Calculated properties

According to r2SCAN+rVV10, a film of BaMg2As2 (0001) (P-3m1) on MgAl2C2 (0001) (P-3m1) has a work of separation of 0.828 J/m², a shortest distance across of 2.40 Å and an interface dipole of -0.197 eV.
According to r2SCAN+rVV10, Os(0001) on ZrO2(110) (polar orthorhombic hafnia structure) (remark: this method failed a lab check: a work of adhesion's change between two substrates) has a work of separation of 1.95 J/m², a work of adhesion (at most twice the metal's surface energy) of 1.95 J/m² and a contact angle of 118 degrees.